Calculated properties

| crystal | space group | system | functional | remark | substitutional energy [eV] |
|---|---|---|---|---|---|
| intermetallic HfRhPtAl | I-4m2 | gallium incorporated on the aluminum sublattice, on 1 of 8 sublattice sites | r²SCAN+D3(BJ)-ATM+SOC | - | 0.4 |
| GeSi3C3Sn | C2 | phosphorus incorporated on the carbon sublattice (site 4 of 4), on 1 of 12 sublattice sites | MACE-MPA-0 (machine-learned potential) | - | -0.5 |
| Ta4SnC2As | P-6m2 | tungsten incorporated on the tantalum sublattice (site 1 of 2), on 1 of 16 sublattice sites | LDA | doubtful: it includes the strain energy of another functional's geometry | 1.5 |
| B2 PdAl | Pm-3m | Pt substituting for Pd, 1 in 16 | r2SCAN | - | -0.3 |
| scandium zinc rhodium oxide (ScZnRhO4) | Imma | ruthenium incorporated on the rhodium sublattice, on 1 of 4 sublattice sites | PBEsol | - | 0.3 |
| vanadium nickel silicide (VNi2Si3) | R3m | germanium incorporated on the silicon sublattice (site 2 of 3), on 1 of 12 sublattice sites | GAM | doubtful: it includes the strain energy of another functional's geometry | 0.7 |
| intermetallic Ca3LaPd4 | P4/mmm | yttrium incorporated on the calcium sublattice (next to 6 Ca and 8 Pd), on 1 of 12 sublattice sites | r2SCAN | - | -0.6 |
| In4N3P | Pm | carbon incorporated on the nitrogen sublattice (site 2 of 3), on 1 of 12 sublattice sites | r2SCAN | - | 2.4 |
| Sn7Ge6Si3 | Pm | indium incorporated on the tin sublattice (site 1 of 7), on 1 of 14 sublattice sites | r2SCAN | - | 0.1 |